First-principles data

Within r²SCAN+rVV10, CsCoScSe3 (#63) is found to have an effective electron mass in the c direction of 1.1 m_0 and an electron effective mass along [100] of 2.0 m_0.

ordered Rb0.5Li0.5F (#15) was studied in r²SCAN, where its electron effective mass along b equals 0.53 m_0, its effective mass of electrons at an angle of 5° to the normal of the (100) plane equals 0.56 m_0 and its effective electron mass at 5° to the c direction equals 0.59 m_0.